Computed values

MACE-MPA-0 (machine-learned potential) predicts that In2Al5As6Sb (R3m) has a cell volume V (hexagonal axes) of 1078 Å³ and a number of formula units Z of 3.